formula & space group & system & theory & remark & result & measured \\
\hline
tetragonal Mo$_{3}$Ta$_{2}$ & P4/mmm, no. 123 & - & DFT-PBEsol & - & c$_{33}$ 435.8 GPa; c$_{44}$ 83.60 GPa; Poisson's ratio ν$_{H}$ in the Hill approximation 0.321; aggregate compressional wave velocity V$_{P}$ 5.410 km/s; transverse sound velocity v$_{t}$ of the polycrystalline aggregate 2.776 km/s; elastic Debye temperature θ$_{D}$ 366.3 K & - \\
tetragonal InMnMgO$_{4}$ & P4$_{1}$22, no. 91 & - & r2SCAN+U shifted to the HSE06 gap & - & calculated offset of the absorption onset above the band gap 0.25 eV; photon energy hν at the 10 per micron onset of direct absorption 4.57 eV; α$_{direct}$ at λ = 589 nm 0.00 per μm; ideal solar conversion efficiency of a 0.5 micron thick PV cell without phonon-assisted absorption 5.3 % & - \\
rhombohedral RhAuS$_{2}$ & R-3m, no. 166 & (01-12) surface plane, outermost layer S, subsurface AuRh & DFT-r2SCAN & - & S surface-atom displacement along the outward normal, referenced to the slab center -0.12 Å & - \\
trigonal Cs$_{3}$ClI$_{2}$ & P-3m1, no. 164 & - & r2SCAN+D4 & - & CBM effective mass 0.37 m0 & - \\
trigonal CaSb$_{4}$Te$_{7}$ & P-3m1, no. 164 & T/K = 300 & r2SCAN+rVV10 & - & lattice thermal conductivity κ$_{L}$ in the a direction 1.9 W/m-K; lattice thermal conductivity along the b axis 1.9 W/m-K; lattice thermal conductivity κ$_{l}$ in the c direction 0.49 W/m-K & - \\
YNi3Al9 & R32 & - & DFT-r2SCAN & - & real part of the dielectric constant at a wavelength of 633 nm 12; imaginary part of the dielectric function at 633 nm 21 & - \\
tetragonal ZrSi$_{3}$C$_{4}$ & P-4m2, no. 115 & - & SevenNet-0 (machine-learned potential) & without LO-TO splitting & ω$_{max}$(Γ) 820 cm⁻¹ & - \\
hexagonal In$_{5}$PdLa$_{3}$ & P-62m, no. 189 & - & DFT-r2SCAN & - & energy width ΔE of the hyperbolic window 0.00 eV; average imaginary part of the interband relative permittivity (800–2500 nm) 31 & - \\
orthorhombic Pt$_{3}$Rh$_{5}$ & Cmmm, no. 65 & - & DFT-r2SCAN & - & unscreened plasma energy of the conduction electrons 7.88 eV; minimum Drude plasma frequency over polarization directions 7.48 eV; Q$_{LSP}$ (−ε′/ε″) at 633 nm 1.1; solar-weighted absorptance of an optically thick sample 17 %; daylight transmission at 10 nm thickness 12 %; energy width ΔE of the hyperbolic window 0.00 eV & - \\
rhombohedral Nd$_{4}$Si$_{3}$S$_{12}$ & R3c, no. 161 & - & DFT-r2SCAN & - & average Nd vibrational frequency ω$_{av}$ 100 cm⁻¹; average Si vibrational frequency ω$_{av}$ 393 cm⁻¹; average S vibrational frequency ω$_{av}$ 247 cm⁻¹ & - \\
ZnSnP14 & Pnma & - & r2SCAN with spin–orbit coupling & The undoped crystal's own electrons and holes change the coefficient by 10 μV/K or more up to 10¹⁸ per cm³ at 900 K, and the second set's often at heavier doping and lower temperature too. Those values hang on the gap, and on giving electrons and holes the same relaxation time. r2SCAN usually makes a gap too narrow. In the DFT code and without spin-orbit coupling, HSE06 gives these bands a gap of 1.88 eV & Seebeck coefficient S (undoped, DOS scattering, 900 K) -383 uV/K & - \\
a-Al$_{0.72}$Sr$_{0.16}$Si$_{0.12}$O$_{1.48}$ & - & - & DFT-r2SCAN & a learned potential made the glass & form. energy -3.151 eV per atom & - \\
B8 BaO & - & P63/mmc before relaxation & HISS+SOC & - & calculated energy gap 4.43 eV & BaO (NaCl structure, Fm-3m): band gap 3.98 eV (2 K, direct, at X) \\
cubic AuPdCaSr & F-43m, no. 216 & - & DFT-r2SCAN & - & electronic density of states at the Fermi level N(E$_{F}$) 0.54 per eV per atom & - \\
tetragonal Sn$_{2}$Pt$_{2}$Ce & P4/nmm, no. 129 & - & DFT-r2SCAN & - & Ce local moment 1.05 Bohr magnetons & - \\
tetragonal CaMgTe$_{2}$ & P4/mmm, no. 123 & - & PET-OMat-S (machine-learned potential) & - & E$_{form}$ -1.19 eV per atom & - \\
rhombohedral YLaO$_{2}$ & R-3m, no. 166 & (11-23) surface plane & DFT-r2SCAN & - & surface energy per unit area 0.82 J/m^2 & - \\
Fm-3m SrO(100) grown on P6$_{3}$/mmc Li$_{3}$P(0001) & - & - & r2SCAN+rVV10 with HSE06 band edges & - & valence-band offset (SrO minus Li$_{3}$P) -2.19 eV; conduction-band offset (SrO minus Li$_{3}$P) 1.30 eV & - \\
Na2TiSb2S6 & C2/m & - & DFT-r2SCAN & - & calculated energy gap 0.60 eV & - \\
R-3m Bi3Se4(0001) on Fd-3m C(111) & - & - & r2SCAN+rVV10 with HSE06 band edges & this method failed a lab check: a barrier's change between two metals on one substrate & Φ$_{Bn}$ 3.99 eV & - \\
CaZnGe2O6 & C2/c & at 600 K & DFT-r2SCAN & - & lattice contribution to the thermal conductivity 3.2 W/m-K; lattice contribution to thermal conductivity in the isotopically pure limit 3.2 W/m-K; κ$_{ph}$ with boundary scattering for 100 nm grains 2.5 W/m-K; thermal diffusivity α (lattice only) 1.1 mm²/s; C$_{V}$/V 2.84 MJ/(m³ K); heat-capacity-weighted relative anharmonic linewidth (% of phonon frequency) 4.4 & - \\
rhombohedral NbLiO$_{2}$ & R3m, no. 160 & H interstitial & r2SCAN with HSE06 band edges & - & zero-phonon energy for hole capture at a centre of charge 0 1.53 eV; structural relaxation energy after a defect of charge 0 captures a hole 0.27 eV; mean phonon energy of the q → q + 1 hole-capture transition with q = 0 59 meV; lower bound on the Huang–Rhys factor S for hole capture in charge state 0 4.7; classical energy barrier for hole capture by multiphonon emission at charge 0 1.42 eV; luminescence peak if a centre of charge 0 captures a hole radiatively 1.25 eV & - \\
body-centered cubic Mo & - & - & DFT-r2SCAN & - & lattice constant a 3.153 Å; ρ 10.16 g/cm³; mean nearest-neighbour distance 2.731 Å; minimum first-shell distance around Mo 2.731 Å; longest Mo–neighbour distance in the first coordination sphere 2.731 Å & a = 3.147 Å (bcc, high-purity compact metal), density 10.2 g/cm³ (cubic) \\
tetragonal CuSrSb & I4$_{1}$md, no. 109 & - & DFT-HSE06 & - & calculated min. direct gap 0.60 eV; calculated energy gap including spin-orbit interaction 0.23 eV; calculated direct gap E$_{g}$,dir with spin-orbit coupling included 0.59 eV & - \\
Gd(HSO4)3 & P63 & - & DFT-r2SCAN & - & calculated min. direct gap 4.30 eV & - \\
Ag3Zn3In & P63/m & - & DFT-r2SCAN & - & energy width ΔE of the hyperbolic window 0.00 eV; average imaginary part of the interband relative permittivity (800–2500 nm) 41 & - \\
hexagonal IrNbGe & P-6m2, no. 187 & - & optB88-vdW & - & lowest optical-branch frequency at the BZ center (negative for an imaginary mode) 99.37 cm⁻¹ & - \\
monoclinic TmP$_{5}$ & P2$_{1}$/m, no. 11 & hole carriers & r2SCAN with spin–orbit coupling & The undoped crystal's own electrons and holes change the coefficient by 10 μV/K or more up to 10¹⁹ per cm³ at 600 K and up to 10²⁰ at 900 K, and the second set's often at heavier doping and lower temperature too. Those values, of which some even have their sign reversed, hang on the gap, and on giving electrons and holes the same relaxation time. r2SCAN usually makes a gap too narrow. In the DFT code and without spin-orbit coupling, HSE06 gives these bands a gap of 0.69 eV & thermopower at 300 K for a doping level of 1e+18 cm⁻³ 445 uV/K; thermopower at 300 K for a doping level of 1e+19 cm⁻³ 254 uV/K; thermopower at 300 K for a doping level of 1e+20 cm⁻³ 99 uV/K; thermopower at 300 K for a doping level of 1e+21 cm⁻³ 51 uV/K & - \\
orthorhombic NiCu$_{3}$O$_{6}$ & Cmmm, no. 65 & - & r2SCAN+U & - & unscreened plasma energy of the conduction electrons 2.20 eV; minimum Drude plasma frequency over polarization directions 1.46 eV; interband transition threshold 0.38 eV; solar-weighted absorptance of an optically thick sample 55 %; daylight transmission at 10 nm thickness 34 %; energy width ΔE of the hyperbolic window 0.33 eV & - \\
a-C-H-B (33 at.% H and 11 at.% B, balance C, 2.242 g/cm3) & - & - & r2SCAN+rVV10 & a learned potential made the glass; the glass is under strong stress & specific heat capacity in the harmonic approximation at 100 K 0.151 J/g·K; specific heat capacity in the harmonic approximation at 150 K 0.321 J/g·K; specific heat capacity in the harmonic approximation at 200 K 0.515 J/g·K; specific heat capacity in the harmonic approximation at 250 K 0.718 J/g·K; specific heat capacity in the harmonic approximation at 300 K 0.921 J/g·K; specific heat capacity in the harmonic approximation at 400 K 1.30 J/g·K & - \\
trigonal CuYSeS & P3m1, no. 156 & - & DFT-r2SCAN & - & ⟨ħω_LO⟩ 31 meV & - \\
orthorhombic IrMnSi & Pnma, no. 62 & - & DFT-r2SCAN & - & stiffness coefficient c$_{44}$ 102 GPa; stiffness coefficient c$_{55}$ 87.4 GPa; stiffness coefficient c$_{66}$ 97.6 GPa & - \\